Calculated properties

Within r2SCAN meta-GGA, a (111)-oriented orthorhombic ScGe surface [Cmcm] is found to have a vacuum work function of 4.2 eV.

a (110)-oriented cubic MgAuIn surface [F-43m] (11.4 Å film) was studied in DFT-LDA, where its vacuum work function equals 4.1 eV.

a (111)-oriented cubic YAg₂In surface [Fm-3m] (top layer Ag, then In) was studied in r2SCAN meta-GGA, where its vacuum work function equals 3.9 eV.

The (10-11) surface of CaMg2Ni9 [R-3m] (ending in half a plane of Ca over Ni) was studied in r2SCAN meta-GGA, where its vacuum work function equals 3.4 eV.

a (001)-oriented tetragonal Dy₂CoGa₈ surface [P4/mmm] (top layer 2 Ga, then DyGa) was studied in r2SCAN meta-GGA, where its vacuum work function equals 4.3 eV.

A (100) film of Hf5In2 (about 13 Å thick ({211} on the underlying cubic axes)) was studied in DFT (PBEsol), where its vacuum work function equals 3.8 eV.

Within r2SCAN+SOC, a (10-10)-oriented trigonal LaAu₂AgAl₂ surface [P-3m1] (11.5 Å film) is found to have a vacuum work function of 4.4 eV.

a (101)-oriented tetragonal La₂Te surface [I4/mmm] (top layer a half-occupied layer of La, then La and Te) was studied in r2SCAN+rVV10, where its vacuum work function equals 2.8 eV.

Within r2SCAN meta-GGA, the (211) surface of PrCu3Ru4O12 [Im-3] (ending in O over CuRu (out of PrCuRu2) and O) is found to have a vacuum work function of 4.9 eV.

a (001)-oriented tetragonal LiUN₂ surface [I4₁/amd] (5.5 Å film) was studied in DFT (PBEsol), where its vacuum work function equals 1.8 eV.

Within r2SCAN meta-GGA, a (201)-oriented orthorhombic CaPdCu surface [Pnma] is found to have a vacuum work function of 3.2 eV.

A (101) film of MgZr2Au3 (about 12 Å thick ({301} on the underlying tetragonal axes), with Hg for the outermost Au) was studied in DFT (PBEsol), where its vacuum work function equals 3.9 eV.